Simulation summary

Ba₂O₇Ta₂ (space group Cmcm, orthorhombic) was studied in HSE06 (on a learned potential's structures, which DFT didn't relax again where its forces were small, with any size correction from that potential's own relaxations, and in HSE06's lattice), where its migration barrier for interstitial Cu along the easiest path, by HSE06 equals 0.27 eV.